| formula | symmetry | system | functional | remark | result |
|---|---|---|---|---|---|
| α-Ga₄GeO₈ | C2/m | silicon-on-gallium substitution, site multiplicity 4, Wyckoff letter i, coordinates 0.46, 0, 0.28 | r2SCAN with HSE06 band edges | - | transition level above valence band (+1/0) 4.21 eV; transition level below conduction band (+1/0) 0.04 eV |
| Bi₂SSe₂ | R-3m | - | r2SCAN+rVV10 and r2SCAN | - | electron Frohlich coupling 0.501; electron polaron binding 12 meV; electron polaron mass 0.18 m_e; hole Frohlich coupling 0.657; hole polaron binding 15 meV; hole polaron mass 0.33 m_e |
| Co3Pt12Cu | P4/mmm | - | DFT (r2SCAN) | - | states at Fermi level with spin-orbit coupling 0.85 per eV per atom; cohesive energy with spin-orbit coupling 5.09 eV/atom |
| body-centered cubic molybdenum(110)/tetragonal zinc phosphide (001) interface | - | - | r2SCAN+rVV10 | this method failed a lab check: work of separation | work of separation 2.98 J/m² |